Calculated properties

According to r2SCAN+rVV10 with HSE06 band edges, PbS (111) grown on BaSe₃ (100) has a band offset VBM(PbS) − VBM(BaSe₃) of 0.665 eV and a band offset CBM(PbS) − CBM(BaSe₃) of -0.750 eV.

At the r2SCAN+rVV10 with HSE06 band edges level, Fm-3m PbTe(100) on P-4m2 CdZnTe2(100) [zincblende (110)] shows a band offset VBM(PbTe) − VBM(CdZnTe₂) of 0.130 eV and a band offset CBM(PbTe) − CBM(CdZnTe₂) of -1.01 eV.

According to r2SCAN+rVV10, MgSiAs₂ (110) grown on CuAlSe₂ (110) (remark: this method missed its lab check) has a band offset VBM(MgSiAs₂) − VBM(CuAlSe₂) of -0.29 eV and a band offset CBM(MgSiAs₂) − CBM(CuAlSe₂) of -0.37 eV.

At the r2SCAN+rVV10 with HSE06 band edges level, La₂Hf₂O₇ (110) grown on SrO (100) shows a band offset VBM(La₂Hf₂O₇) − VBM(SrO) of -0.78 eV and a band offset CBM(La₂Hf₂O₇) − CBM(SrO) of 0.35 eV.

At the r2SCAN+rVV10 with HSE06 band edges level, rhombohedral MoS₂ (0001) grown on KDyS₂ (0001) (remark: 4f levels left out) shows a band offset VBM(MoS₂) − VBM(KDyS₂) of -0.587 eV and a band offset CBM(MoS₂) − CBM(KDyS₂) of -2.34 eV.

At the r2SCAN+rVV10 with HSE06 band edges level, P-3m1 Ba3MgNb2O9(01-11) on Pm-3m BaSnO3(100) shows a band offset VBM(Ba₃MgNb₂O₉) − VBM(BaSnO₃) of -0.0500 eV and a band offset CBM(Ba₃MgNb₂O₉) − CBM(BaSnO₃) of 1.62 eV.

According to r2SCAN+rVV10 with HSE06 band edges, monoclinic ZrO₂ (111) grown on AgYTe₂ (100) has a band offset VBM(ZrO₂) − VBM(AgYTe₂) of -3.40 eV and a band offset CBM(ZrO₂) − CBM(AgYTe₂) of 0.365 eV.

At the r2SCAN+rVV10 with HSE06 band edges level, Hg₂GeSe₄ (001) grown on Mg₃P₂ (110) shows a band offset VBM(Hg₂GeSe₄) − VBM(Mg₃P₂) of -0.06 eV and a band offset CBM(Hg₂GeSe₄) − CBM(Mg₃P₂) of -1.17 eV.

At the r2SCAN+rVV10 with HSE06 band edges level, P-3m1 MgAl2C2(0001) on P42/mnm TiO2(110) shows a band offset VBM(MgAl₂C₂) − VBM(TiO₂) of 2.93 eV and a band offset CBM(MgAl₂C₂) − CBM(TiO₂) of 2.08 eV.

According to r2SCAN+rVV10, CuInS₂ (101) grown on ZnGeP₂ (101), fit 2 (remark: this method missed its lab check) has a band offset VBM(CuInS₂) − VBM(ZnGeP₂) of -0.07 eV and a band offset CBM(CuInS₂) − CBM(ZnGeP₂) of -1.12 eV.

According to r2SCAN+rVV10 with HSE06 band edges, rhombohedral MoS₂ (0001) grown on Sr₃Ti₂O₇ (001) has a band offset VBM(MoS₂) − VBM(Sr₃Ti₂O₇) of -0.25 eV and a band offset CBM(MoS₂) − CBM(Sr₃Ti₂O₇) of -2.29 eV.

According to r2SCAN+rVV10 with HSE06 band edges, BaTe (100) grown on MgTe₂ (100) has a band offset VBM(BaTe) − VBM(MgTe₂) of -0.133 eV and a band offset CBM(BaTe) − CBM(MgTe₂) of 0.169 eV.

At the r2SCAN+rVV10 with HSE06 band edges level, ZnSnAs₂ (110) grown on InGaP₂ (112) [zincblende (110)], fit 3 (remark: not checked against measurements) shows a band offset VBM(ZnSnAs₂) − VBM(InGaP₂) of 0.49 eV and a band offset CBM(ZnSnAs₂) − CBM(InGaP₂) of -0.65 eV.

At the r2SCAN+rVV10 with HSE06 band edges level, CaO (100) grown on MgAl₂Se₄ (0001) shows a band offset VBM(CaO) − VBM(MgAl₂Se₄) of 0.28 eV and a band offset CBM(CaO) − CBM(MgAl₂Se₄) of 3.63 eV.

At the r2SCAN+rVV10 with HSE06 band edges level, KLaTe₂ (101̄4) grown on SnO₂ (100) shows a band offset VBM(KLaTe₂) − VBM(SnO₂) of 3.08 eV and a band offset CBM(KLaTe₂) − CBM(SnO₂) of 2.18 eV.

According to r2SCAN+rVV10 with HSE06 band edges, CaF₂ (110) grown on InAs (110) has a band offset VBM(CaF₂) − VBM(InAs) of -4.76 eV and a band offset CBM(CaF₂) − CBM(InAs) of 4.44 eV.

According to r2SCAN+rVV10 with HSE06 band edges, YSF (0001) grown on hexagonal MoTe₂ (0001) has a band offset VBM(YSF) − VBM(MoTe₂) of -1.41 eV and a band offset CBM(YSF) − CBM(MoTe₂) of 0.92 eV.

At the r2SCAN+rVV10 with HSE06 band edges level, VFeSb (110) grown on Y₃Al₅O₁₂ (110) shows a band offset VBM(VFeSb) − VBM(Y₃Al₅O₁₂) of 3.43 eV and a band offset CBM(VFeSb) − CBM(Y₃Al₅O₁₂) of -1.37 eV.

According to r2SCAN+rVV10 with HSE06 band edges, BAs (110) grown on cubic GeTe (110) has a band offset VBM(BAs) − VBM(GeTe) of -0.480 eV and a band offset CBM(BAs) − CBM(GeTe) of 0.993 eV.

At the r2SCAN+rVV10 with HSE06 band edges level, R3m MoS2(0001) on Fd-3m Si(111), fit 2 shows a band offset VBM(MoS₂) − VBM(Si) of 0.00880 eV and a band offset CBM(MoS₂) − CBM(Si) of 0.304 eV.

According to r2SCAN+rVV10 with HSE06 band edges, Rb₂HgO₂ (001) grown on InP (110), fit 2 has a band offset VBM(Rb₂HgO₂) − VBM(InP) of 1.04 eV and a band offset CBM(Rb₂HgO₂) − CBM(InP) of 3.05 eV.

According to r2SCAN+rVV10 with HSE06 band edges, TiO₂ (100) [P4₂/mnm] grown on MnO₂ (100) has a band offset VBM(TiO₂) − VBM(MnO₂) of 0.00902 eV and a band offset CBM(TiO₂) − CBM(MnO₂) of 1.61 eV.

At the r2SCAN+rVV10 with HSE06 band edges level, YScO₃ (100) grown on cubic ZnS (110) shows a band offset VBM(YScO₃) − VBM(ZnS) of -1.56 eV and a band offset CBM(YScO₃) − CBM(ZnS) of 1.34 eV.

At the r2SCAN+rVV10 with HSE06 band edges level, HoN (100) grown on GaAs (100), fit 2 (remark: 4f levels left out) shows a band offset VBM(HoN) − VBM(GaAs) of -1.22 eV and a band offset CBM(HoN) − CBM(GaAs) of -1.69 eV.

According to r2SCAN+rVV10 with HSE06 band edges, CaMg₂N₂ (0001) grown on PbSe (100) has a band offset VBM(CaMg₂N₂) − VBM(PbSe) of -0.50 eV.

According to r2SCAN+rVV10 with HSE06 band edges, 4H SiC (112̄0) grown on Cu₂ZnGeS₄ (001) has a band offset VBM(SiC) − VBM(Cu₂ZnGeS₄) of -0.10 eV and a band offset CBM(SiC) − CBM(Cu₂ZnGeS₄) of 1.38 eV.

At the r2SCAN+rVV10 with HSE06 band edges level, Li₂Te (111) grown on InP (111)A, fit 3 shows a band offset VBM(Li₂Te) − VBM(InP) of -0.881 eV and a band offset CBM(Li₂Te) − CBM(InP) of 0.657 eV.

According to r2SCAN+rVV10 with HSE06 band edges, Si (110) grown on BaSe₃ (100), fit 4 has a band offset VBM(Si) − VBM(BaSe₃) of 0.893 eV and a band offset CBM(Si) − CBM(BaSe₃) of 0.152 eV.

At the r2SCAN+rVV10 with HSE06 band edges level, InGaP₂ (100) [zincblende (110)] grown on CaTiO₃ (001) shows a band offset VBM(InGaP₂) − VBM(CaTiO₃) of 3.25 eV and a band offset CBM(InGaP₂) − CBM(CaTiO₃) of 1.11 eV.

At the r2SCAN+rVV10 with HSE06 band edges level, P-4m2 AlInP2(112) [zincblende (110)] on R3m MoS2(0001) shows a band offset VBM(AlInP₂) − VBM(MoS₂) of -0.07 eV and a band offset CBM(AlInP₂) − CBM(MoS₂) of 0.71 eV.

At the r2SCAN+rVV10 with HSE06 band edges level, F-43m GaAs(110) on Pmc21 AlGaN2(100) [wurtzite (11-20)] shows a band offset VBM(GaAs) − VBM(AlGaN₂) of 1.95 eV and a band offset CBM(GaAs) − CBM(AlGaN₂) of -1.13 eV.

According to r2SCAN+rVV10 with HSE06 band edges, orthorhombic CaSnO₃ (010) grown on Hg₂GeSe₄ (001) has a band offset VBM(CaSnO₃) − VBM(Hg₂GeSe₄) of -1.33 eV and a band offset CBM(CaSnO₃) − CBM(Hg₂GeSe₄) of 1.76 eV.